With DFT-r2SCAN, we obtain for ZrNi₃Ga₂ in P6₃/mmc a reflectivity at 450 nm of 47 %, a reflectivity at 550 nm of 48 %, a reflectivity at 633 nm of 51 % and a reflectivity at 650 nm of 51 %.